When TaVCr [Imma] is calculated with DFT (r2SCAN) (remark: metallic, and in good metals electrons carry most of the heat), the ratio of bulk modulus to shear modulus is 2.37, the longitudinal sound velocity v_L is 5.78 km s⁻¹, the S-wave velocity V_S is 3.00 km s⁻¹, the average elastic wave velocity v_m is 3.36 km s⁻¹, the Debye characteristic temperature is 412 K and the minimum phonon thermal conductivity is 1.1 W/(m·K).
We ran PET-OMat-S (machine-learned potential) on Pd2Tl3 [P-3m1] (-2.4% biaxial strain in the (10-10) plane) (remark: without LO-TO splitting) and found that its maximum zone-center phonon frequency (no LO-TO splitting) is 156 1/cm.